DFT results

At the r2SCAN level, Sn2ZnIr2 [Immm, No. 71] shows an Ir-5d N(EF) per eV per Ir atom of 0.51, a Zn-3d N(EF) per eV per Zn atom of 0.014, a Sn-5s N(EF) per eV per Sn atom of 0.089 and a Sn-5p N(EF) per eV per Sn atom of 0.24.
At the r2SCAN level, IrFeMnSi [F-43m, No. 216] shows a Mn-3d N(EF) per eV per Mn atom of 0.38, a Fe-3d N(EF) per eV per Fe atom of 0.70, an Ir-5d N(EF) per eV per Ir atom of 0.31 and a Si-3p N(EF) per eV per Si atom of 0.14.